Computed values

* Cu3Sn2O5 (P1): r²SCAN+rVV10 ΔH_f -1.1 eV/atom
* MgAu2Sn (P4/mmm): GGA-PBEsol lowest ω_opt(Γ) (< 0 if imaginary) 27.72 cm^-1
* AcSnSbO6 (P-31c): HSE calculated bandgap 4.8 eV
* Sc5PS4 (Immm): r²SCAN C11 182 GPa, C12 35.3 GPa, C13 93.8 GPa, C22 252 GPa, C23 35.2 GPa, C33 181 GPa
* Co5PdAl6 (Cmmm), +1.5% uniaxial strain along [010]: PET-OMat-S (machine-learned potential) average volume per atom 12 Å3/atom
* YMoO3 (Pnma): r²SCAN+U square root of the per-axis mean-square displacement (MSD) of Y at 298 K 0.076 Å, square root of the per-axis mean-square displacement (MSD) of Mo at 298 K 0.058 Å, square root of the per-axis mean-square displacement (MSD) of O at 298 K 0.094 Å
* CaEu2TeO6 (R-3): r²SCAN magnetic polarization J 1.17 T
* BaScZn2(110) surface (P4/mmm), 7.5 Å film: EV93 density of states N(E) averaged over approximately E_F ± 0.2 eV 1.055 states/eV per atom
* RbLi2BiBr3Cl3 (P1), +1% biaxial strain in the (100) plane: HSE calculated smallest direct gap 4.560 eV
* RhPTe (Pca2_1): r²SCAN average volume per atom 19 Å3/atom
* CaTiRh (P4/nmm): r²SCAN interband part of Im ε(ω) at a photon energy of 0.5 eV 24, interband part of Im ε(ω) at a photon energy of 0.75 eV 16, interband part of Im ε(ω) at a photon energy of 1 eV 23, interband part of Im ε(ω) at a photon energy of 1.25 eV 27, interband part of Im ε(ω) at a photon energy of 1.5 eV 22, interband part of Im ε(ω) at a photon energy of 2 eV 10
* C6H6NBr (P2_1/m): r²SCAN+rVV10 Br 4p PDOS per atom integrated over occupied states 5.1, normalized first moment of the occupied Br 4p projected density of states about the VBM -1.95 eV
* CsNaS (P4/nmm), electrons: HSE06 + SOC peak τ-scaled power factor σS²/τ at 300 K 6.8 ×10¹⁰ W/(m K² s), peak τ-scaled power factor σS²/τ at 600 K 19 ×10¹⁰ W/(m K² s), peak τ-scaled power factor σS²/τ at 900 K 31 ×10¹⁰ W/(m K² s)
* Mg3Pd5 (Pbam): r²SCAN ΔH_f -0.6 eV/atom
* HfRh2Al5 (I4/mmm): r²SCAN ρλ along the worst axis 27.7 ×10⁻¹⁶ Ω m²
* Ba3P2Se8 (P2_1/c): r²SCAN+rVV10 density of states effective mass for electrons 0.81 m0, 300 K effective density of conduction-band states N_C 1.8e+19 per cm³, energy separation between the two lowest conduction bands 0.18 eV, valence-band hole effective mass 0.88 m0, DOS effective mass m*_DOS (holes) 1.2 m0, valence-band effective DOS at 300 K 3.5e+19 per cm³
* HfCuSi2 (P4/nmm): GGA-PBEsol ΔH_f -0.6 eV/atom
* Ag2FeSnSe4 (Pmn21): r²SCAN+rVV10 ΔH_f -0.3 eV/atom; vs measured: Ag2FeSnSe4 (phase not stated): formation enthalpy = -251.8 kJ/mol (298 K, EMF of galvanic cells)
* TiMoCu(001) surface (P4/nmm), Ti termination above Mo: r²SCAN WF 3.4 eV
* quadruple perovskite LaCu3Ru4O12: r²SCAN phonon contribution to the Helmholtz free energy (T = 50 K) 63 meV/atom, phonon contribution to the Helmholtz free energy (T = 100 K) 62 meV/atom, phonon contribution to the Helmholtz free energy (T = 200 K) 54 meV/atom, phonon contribution to the Helmholtz free energy (T = 298 K) 38 meV/atom, phonon contribution to the Helmholtz free energy (T = 600 K) -47 meV/atom, phonon contribution to the Helmholtz free energy (T = 1000 K) -216 meV/atom
* CaCu2Ga2 (I4/mmm): r²SCAN ΔH_f -0.3 eV/atom
* Sc6Co2Si (Immm): r²SCAN L* value 78, CIELAB a* 1, b* (CIELAB color) 0.00, CIE 1976 a,b chroma 1
* BaAgP (P2_13): r²SCAN+rVV10 K/μ 2.78, P-wave velocity V_P 3.45 km/s, shear wave velocity 1.70 km/s, mean sound velocity v_m 1.91 km/s, Debye temperature (Θ_D) 191 K, amorphous limit of the lattice thermal conductivity 0.43 W/(m K)
* ZrTi4N6 (Cmcm): r²SCAN 4d-projected local density of states at the Fermi level per eV per zirconium atom 0.18, 3d-projected local density of states at the Fermi level per eV per titanium atom 0.73, 2p-projected local density of states at the Fermi level per eV per nitrogen atom 0.11
* Ti2Cr3Si (P6_3/mmc): r²SCAN Ti 3d PDOS per atom integrated over occupied states 2.9, occupied Ti 3d band centre relative to E_F -1.41 eV, Cr 3d PDOS per atom integrated over occupied states 5.3, occupied Cr 3d band centre relative to E_F -1.72 eV, Si 3p PDOS per atom integrated over occupied states 3.1, occupied Si 3p band centre relative to E_F -3.68 eV
* Tl2CoCr2Se6 (C2/m): r²SCAN unsigned on-site spin magnetic moment (Cr, w/ SOC) 2.86 μB, total spin magnetic moment with spin-orbit coupling 5.42 μB per formula unit
* AgAlSiTeSe3 (P1): LDA average volume per atom 24 Å3/atom
* Ti3CuAl3Ge2 (P-62m): r²SCAN absorption cross section per particle volume (C_abs/V) for a small sphere immersed in water, 400 to 700 nm 12 μm²/μm³, absorption cross section per particle volume (C_abs/V) for a small sphere immersed in water, 700 to 1350 nm 4.3 μm²/μm³
* WS2 (P-6m2), interstitial H: HSE ε(0/1+) − E_v 1.25 eV, E_c − ε(0/1+) 0.44 eV, ε(1-/0) − E_v 1.62 eV, E_c − ε(1-/0) 0.06 eV
* Mg5ZnN4 (Pmmn), interstitial Ga: the study of a defect (r²SCAN, against HSE06's band edges) E_f(defect) at E_F = (E_V + E_C)/2 for the most favorable chemical potentials 0.14 eV
* Bi6ZnO7(PO4)2 (C2), O vacancy, site 4c at 0.03 0.23 0.16: r²SCAN with HSE06 band edges (remark: further charges may be stable) emission FWHM at 300 K for hole capture in charge state 0 0.61 eV
* ScTaO4 (Pnc2), Mg replacing Sc (Mg_Sc): DD-RSH-CAM (remark: further charges may be stable) ε(0/1+) − E_v 1.50 eV, E_c − ε(0/1+) 4.86 eV, ε(1-/0) − E_v 1.89 eV, E_c − ε(1-/0) 4.47 eV